First-principles data

Crystal; Symmetry; System; Functional; Remark; Result
orthorhombic HfZrSi2; Pmn2_1, orthorhombic; -; r2SCAN meta-GGA; -; "Im ε_inter at ħω = 0.5 eV 62; Im ε_inter at ħω = 0.75 eV 48; Im ε_inter at ħω = 1 eV 38; Im ε_inter at ħω = 1.25 eV 31; Im ε_inter at ħω = 1.5 eV 27; Im ε_inter at ħω = 2 eV 19"
Li4Pd3; I4/mmm; -; r2SCAN meta-GGA; -; "CIELAB lightness L* 79; redness (a*) 1; b* value 2; chroma in the CIE L*a*b* colour space 3"
tetragonal Ag9Cu; P4/m, tetragonal; under biaxial strain of +3% in the (100) plane, other dimensions fixed; r2SCAN meta-GGA; -; "average nearest-neighbor distance ⟨d_NN⟩ 2.860 Å; shortest Ag–neighbor distance in the first coordination shell 2.841 Å; distance from silver to the furthest atom in its first coordination sphere 3.013 Å"
triclinic MgGa2TeSe3; P1, triclinic; -; r2SCAN meta-GGA; signs depend on the cell's orientation; "second-order non-linear optical coefficient d22 -3.17 pm/V; second-order non-linear optical coefficient d12 -2.18 pm/V; second-order non-linear optical coefficient d33 1.28 pm/V; second-order non-linear optical coefficient d16 -1.22 pm/V"
tetragonal Rh2PdZn9; P4/mmm, tetragonal; -; r2SCAN meta-GGA; -; ρλ figure of merit along the worst transport axis 13.9 ×10⁻¹⁶ Ω m²
cubic Lu2Ge2O7; -; holes in the valence band; r2SCAN + SOC; -; "maximum S²σ/τ at 300 K 31 ×10¹⁰ W/(m K² s); maximum S²σ/τ at 600 K 49 ×10¹⁰ W/(m K² s); maximum S²σ/τ at 900 K 51 ×10¹⁰ W/(m K² s)"
Zr3Fe2Rh; P4/mmm; -; HSE06 hybrid DFT; -; "near-Fermi-level density of states (DOS, window half-width ≈ 0.2 eV) 0.476 states/eV per atom; spin polarisation of the electronic states near the Fermi level -0.37 %; largest single-site spin moment (m_max) 2.552 Bohr magnetons"
(100)-oriented tetragonal Ba4TiTa3O12 surface; P4/mmm, tetragonal; -; DFT (PBEsol); -; specific surface energy 1.3 J/m^2
VMo2Si6; C222; -; r2SCAN meta-GGA; -; "V 3d orbital occupancy per atom 4.3; occupied V 3d band center relative to the Fermi level -2.07 eV; Mo 4d orbital occupancy per atom 5.7; occupied Mo 4d band center relative to the Fermi level -3.27 eV; Si 3p orbital occupancy per atom 2.7; occupied Si 3p band center relative to the Fermi level -5.01 eV"
BiCuPdSe3; P212121; Ni on Cu's site, in the growth that favours it most; r2SCAN with HSE06 band edges; further charges may be stable; "defect formation energy at the valence band maximum (q = +3) 0.51 eV; defect formation energy at the valence band maximum (q = +1) -0.24 eV; defect formation energy at the valence band maximum (q = 0) 0.41 eV; defect formation energy at the valence band maximum (q = -1) 1.29 eV"
trigonal NiNF; P-3m1, trigonal; -; r2SCAN+rVV10; -; "effective density of states in the valence band at 300 K 1.6e+21 per cm³; spacing between the uppermost valence band and the next one of like spin 0.00 eV; energy distance to the opposite-spin VBM 0.10 eV"
monoclinic Ba3Br5Cl; C2/c, monoclinic; -; r2SCAN+rVV10 shifted to the HSE06 gap; -; "optical absorption edge at 1 μm⁻¹ (direct transitions only) 6.16 eV; calculated offset of the absorption onset above the band gap 0.32 eV; optical absorption edge at 10 μm⁻¹ (direct transitions only) 6.51 eV; direct optical absorption coefficient α at λ = 589 nm 0.00 per μm; theoretical maximum power conversion efficiency of a 0.5 μm thick solar cell from direct absorption 0.0 %"
monoclinic SbSe5; P2/m, monoclinic; -; HSE06 hybrid DFT; -; volume per atom 25 Å^3/atom
BaCaBi; P4/nmm; -; PBEsol+D3(BJ); -; "near-Fermi-level density of states (DOS, window half-width ≈ 0.2 eV) 1.642 states/eV per atom; C11 44.33 GPa; C12 24.70 GPa; C13 20.68 GPa; C33 61.50 GPa; C44 -9.96 GPa"
CsAuNpSe3; Cmcm; -; r2SCAN+rVV10; -; "E_hull 0.0 meV/atom; cohesive energy (E_coh) 4.24 eV atom⁻¹; density ρ 7.55 g/cm³; spin-orbit-corrected formation energy per atom -1.295 eV atom⁻¹"
hexagonal Mg3Ag3AuZn2; P-62m, hexagonal; -; r2SCAN meta-GGA; -; ρλ figure of merit along the worst transport axis 15.7 ×10⁻¹⁶ Ω m²
PbBi2Nb2O9; I4/mmm; -; the Bethe-Salpeter equation (on r2SCAN's bands); -; "Bethe-Salpeter binding energy E_b of the first singlet exciton 0.169 eV; ΔE_ST 1.9 meV; E(first non-dark singlet) − E(S_1) 169 meV"
monoclinic Cu17Al16Si4O42; Cm, monoclinic; -; r2SCAN+U+rVV10; -; "barrier height for layer gliding 1.62 meV/Å²; barrier height for layer gliding (at the higher-barrier gap where there are two) 1.62 meV/Å²"
orthorhombic SrCaAuSi3; Fmmm, orthorhombic; -; r2SCAN meta-GGA; -; volume per atom 22 Å^3/atom
monoclinic Zn2ZrF8; C2/m, monoclinic; -; r2SCAN meta-GGA; -; "magnitude of the Zr quadrupole coupling constant 37.6 MHz; highest NQR transition frequency for Zr 11.3 MHz"
rhombohedral Sr3Ni7B2; R-3m, rhombohedral; -; r2SCAN meta-GGA; -; "Re ε_r at 633 nm wavelength -3.9; imaginary part of the dielectric function at 633 nm 15"
orthorhombic TiRuAl; Cmcm, orthorhombic; -; r2SCAN meta-GGA; -; "main component V_zz of the EFG tensor at Ti 0.58 ×10²¹ V/m²; EFG asymmetry parameter η at the Ti site 0.43; magnitude of the Ti quadrupole coupling constant 3.49 MHz; highest NQR transition frequency for Ti 0.734 MHz; main component V_zz of the EFG tensor at Ru 0.63 ×10²¹ V/m²; EFG asymmetry parameter η at the Ru site 0.18"
orthorhombic Pb2Cd3O7; Cmc2_1, orthorhombic; -; r2SCANh; -; net magnetization 0.0 μB per atom
monoclinic Y6BiAs3Se2; C2/m, monoclinic; -; r2SCAN+rVV10; -; "elastic constant C44 80.8 GPa; elastic constant C55 44.4 GPa; elastic constant C66 39.4 GPa; elastic constant C15 20.1 GPa; elastic constant C25 -10.0 GPa; elastic constant C35 -7.8 GPa"
NbRuSi; P-6m2; +3% biaxial strain in the (10-10) plane, other dimensions held; HSE06 hybrid DFT; -; lowest ω_opt(Γ) (< 0 if imaginary) 117.1 cm-1
double perovskite Ba2MgMoO6; -; substitutional La on the Ba site (LaBa); r2SCAN with HSE06 band edges; further charges may be stable; emission linewidth at 300 K for hole capture by the 0 charge state 0.63 eV
cubic NiZnTe; F-43m, cubic; -; MACE-MPA-0 (machine-learned potential); -; lowest ω_opt(Γ) (< 0 if imaginary) 130.5 cm-1
monoclinic K2NdErTe4; P2/m, monoclinic; -; HSE06 hybrid DFT; 4f levels left out; calculated band gap 1.9 eV
tetragonal Co2Zn2N; P4/mmm, tetragonal; -; DFT (PBEsol); -; volume per atom 11 Å^3/atom
triclinic LiCaP3O9; P-1, triclinic; -; r2SCAN shifted to the HSE06 gap; -; "zero-frequency electronic refractive index 1.60; ε_inf 2.56; optical constant n at 589 nm 1.61; optical anisotropy Δn in the long-wavelength limit 0.029; birefringence (λ = 589 nm) 0.030; Abbe coefficient 83"
K2ScPuTe4; P2/m; -; r2SCAN+rVV10; -; "E_hull 12 meV/atom; cohesive energy (E_coh) 3.93 eV atom⁻¹; density ρ 5.30 g/cm³; spin-orbit-corrected formation energy per atom -1.441 eV atom⁻¹"
rhombohedral CsClF6; R-3m, rhombohedral; -; r2SCAN meta-GGA; doubtful: two programs disagree under PBEsol; volume per atom 18 Å^3/atom